Calculations on La2CuFeO6 (C2/m) with r²SCAN+U yield a unit cell volume (Z = 2) of 236.2 Å³ and a volume per atom of 11.81 Å³.
With PBEsol, we obtain for PtBiSe (Pmn21) a unit cell volume of 139.8 Å³ and a number of atoms in the cell of 6.
Calculations on CaZnSnO4 (Imma) with r2SCAN yield a unit cell volume (Z = 4) of 369.3 Å³ and a volume per atom of 13.19 Å³.
Calculations on AgCu2Sn (Pmmn) with PBEsol yield a unit cell volume of 122.5 Å³, a number of formula units Z of 2 and a volume per atom of 15.31 Å³.
With HSE06, we obtain for La3AsS3 (P21/m) a unit cell volume (14 atoms) of 405.5 Å³.
With PBEsol, we obtain for Y6Rh2Al5InGe4 (Amm2) a unit cell volume (36 atoms) of 703.4 Å³.
With r2SCAN, we obtain for Ti3C (Cmcm) a unit cell volume of 213.4 Å³, a number of atoms in the cell of 16 and a volume per atom of 13.34 Å³.
With PBE, we obtain for YMgGe (P63/mmc) a unit cell volume (6 atoms) of 130.9 Å³ and a volume per atom of 21.81 Å³.